Pd2ZrTe4 (Cmcm); DFT-r2SCAN; Vzz(Pd) -3.73 ×10²¹ V/m²; quadrupole asymmetry parameter for palladium 0.37; Pd quadrupolar coupling constant CQ (absolute value) 59.6 MHz; highest-frequency Pd NQR line 17.4 MHz; Vzz(Zr) -6.07 ×10²¹ V/m²; quadrupole asymmetry parameter for zirconium 0.46
LaAu4 (I4/mmm); DFT-r2SCAN; lowest optical phonon frequency at Γ (imaginary shown as negative) 23.72 cm⁻¹
TaON (100)/Ba2ZrS4 (001) stack; r2SCAN+rVV10 with HSE06 band edges; VBO (TaON − Ba2ZrS4) -1.37 eV; CBO (TaON − Ba2ZrS4) 0.34 eV
BaSrCa (Fmm2); DFT-r2SCAN; Sr–Ca nearest-neighbor distance 4.11 Å; Ba–Ca nearest-neighbor distance 4.24 Å